Compound, Symmetry, Method, Conventional cell volume (Z = 2) [Å³]
tetragonal Nb₅S₂, #139, r2SCAN+rVV10, 240.0